Calculated properties

We ran r2SCAN+U+rVV10 shifted to the HSE06 gap on Cl9KTl3V2 (space group C2/m, No. 12) and found that its refractive index at long wavelengths is 2.95, its electronic permittivity is 8.69, its refractive index at 589 nm is 2.01, its birefringence at long wavelengths is 2.279, its birefringence at 589 nm is 0.147 and its onset of direct absorption at 1 per μm is 0.38 eV.
We ran DD-r2SCANH with spin-orbit coupling on N3ScZn3 (space group P6_3/mmc, No. 194) and found that its calculated band gap is 1.88 eV.
When MoSi2N4/In2Se3-tet bilayer is calculated with r2SCAN+rVV10 with HSE06 band edges (remark: this method failed a lab check: barrier for holes), the hole barrier from the lower sheet into the upper is 0.499 eV.
When AuCu3 (space group I4/mmm, No. 139) is calculated with DFT-r2SCAN, the energy of formation is -0.04 eV/atom. Experiment gives AuCu3 (L12, Pm-3m) a formation enthalpy of -26.8 kJ/mol.